compound, symmetry, system, experimental value, theory, remark, result
YSc2In2N5, Cm, -, -, DFT (PBEsol), -, CBM effective mass 0.46 m0
La2Cu2O5, P42/m, at 600 K, -, r2SCAN meta-GGA, -, frequency ω at which the normalized cumulative κL reaches 50% 55 1/cm; frequency ω at which the normalized cumulative κL reaches 90% 230 1/cm
BeMg3Se2Te2, Pmm2, -, -, r2SCAN meta-GGA, -, CBM effective mass 0.24 m0
TaWO5, C2/c, -, -, r2SCAN meta-GGA, -, formation energy per atom -2.58 eV atom⁻¹
chalcopyrite ZnGeP2, I-42d, on the r2SCAN structure, "band gap 2.2 eV (chalcopyrite, 0 K, direct)", G0W0 from r2SCAN, -, theoretical band gap 2.05 eV
C10H10Br4MnN2, "C2/c, No. 15", -, -, r2SCAN+rVV10, -, B0 24 GPa
SrBaSeS, "R3m, No. 160", -, -, r2SCAN and r2SCAN+rVV10, -, high-frequency dielectric constant 4.60; lattice contribution to the static dielectric constant 6.70; index of refraction (n) 2.14; refractive index anisotropy (Δn) 0.002; reflectivity below the band gap 0.132; electronic polarizability volume 16.4 Å³ per formula unit
Ba4SbPO, "I4mm, No. 107", holes, -, r2SCAN+SOC, "The undoped crystal's own electrons and holes change the coefficient by 10 μV/K or more up to 10¹⁸ per cm³ at 900 K, and the second set's often at heavier doping and lower temperature too. Those values hang on the gap, and on giving electrons and holes the same relaxation time. r2SCAN usually makes a gap too narrow. HSE06 gives these bands a gap of 1.07 eV", "S (900 K, doping 1e+18 cm⁻³) 465 μV/K; S (900 K, doping 1e+19 cm⁻³) 389 μV/K; S (900 K, doping 1e+20 cm⁻³) 215 μV/K; S (900 K, doping 1e+21 cm⁻³) 108 μV/K"
KCuFeO2F2, P4/nmm, "double counting: following, kelvin: 600", -, PBEsol+DMFT at 600 K, -, "DMFT magnetic-ion character of the band-edge states (lesser of the two edge values, 0 if there is no gap or a broad band defines it) 55 %"
Ca5Nb4O15, P-3c1, -, -, "derived from HSE06, and from the study of self-trapping (r2SCAN, with the carrier's self-interaction removed), with any spin-orbit correction", -, "theoretical energy gap, corrected for any spin-orbit coupling, minus the depth of the self-trapped electron state below the CBM 3.72 eV"
Cd2AgK3Cl9, "P-3m1, No. 164", -, -, HSE06 hybrid DFT, -, theoretical band gap 0.00 eV
RuLa3Ca, "Pm-3m, No. 221", -, -, r2SCAN meta-GGA, -, Bader volume averaged over Ca sites 31.5 Å3; Bader volume averaged over La sites 38.5 Å3; Bader volume averaged over Ru sites 33.9 Å3
Li2O, Fm-3m, "Cd substituting for Li, 3.85% Cd", -, revM11, -, total magnetization of the cell 1 Bohr magnetons; maximum local spin moment 0.251 Bohr magnetons
Sc2S3, "R-3c, No. 167", ε_biax = +0.8% in the (11-20) plane, -, r2SCAN meta-GGA, -, V/N 21.4 Å³ per atom
Ir3Ru2Y2B4, "Fmmm, No. 69", -, -, r2SCAN meta-GGA, -, average interband contribution to Im(ε) in the 800–2500 nm range 33
HfAl2S4, "P3m1, No. 156", (11-20) surface plane, -, r2SCAN+rVV10, -, surface energy per unit area 1.03 J/m^2
Cr2Y2C3, "C2/m, No. 12", "(100) surface plane, top layer a half layer of C, then Y", -, r2SCAN meta-GGA, -, surface energy per unit area 1.98 J/m^2
Ni4CoTa, "F-43m, No. 216", -, -, r2SCAN meta-GGA, -, V/N 11.7 Å³ per atom
SrGe7N10, Pc, -, -, r2SCAN meta-GGA, -, n-type DOS effective mass 0.28 m0; effective density of states for electrons at T = 300 K 3.8e+18 cm^-3; energy separation to the next conduction band 1.31 eV; hole eff. mass 6.3 m0; mdh* 6.8 m0; Nv at 300 K 4.4e+20 cm^-3
Pt6Ni2Co, "Fmmm, No. 69", -, -, r2SCAN meta-GGA, -, magnetization 0.57 T; degree of spin polarisation at the Fermi energy -52 %
ordered Mg0.25Hg0.75Te, "P-43m, No. 215", "point defect Li_Hg, growth conditions giving the lowest defect formation energy", -, r2SCAN+rVV10 with HSE06 band edges, -, defect formation energy at mid-gap 0.40 eV
FeSn2(BO3)2, C2/m, -, -, r2SCAN+U+rVV10, -, C11 80.1 GPa; C12 37.3 GPa; C13 24.4 GPa; C22 108 GPa; C23 9.8 GPa; C33 41.6 GPa
MgCdTe2, Pmn21, electrons, -, r2SCAN+SOC, -, "S (900 K, doping 1e+18 cm⁻³) -418 μV/K; S (900 K, doping 1e+19 cm⁻³) -229 μV/K; S (900 K, doping 1e+20 cm⁻³) -106 μV/K"
Al2TeSe4, "I4/m, No. 87", -, -, PET-OMAD-S (machine-learned potential), -, G_VRH 22.00 GPa; Hill-averaged Young's modulus 50.46 GPa; elastic constant C11 46.67 GPa; elastic constant C12 -0.65 GPa; elastic constant C13 13.81 GPa; elastic constant C33 84.18 GPa